{"formula": "CaCdZn2Te4", "sg": "R3m", "xc": "GGA-PBEsol", "remark": "without LO-TO splitting", "highest-frequency Γ mode without LO–TO splitting [cm-1]": 230}